Simulation summary

Task: estimate the r2SCAN+U result for Cu16Cd7GaO32 in I-4.
Answer: unit cell volume (Z = 2) 1173 Å³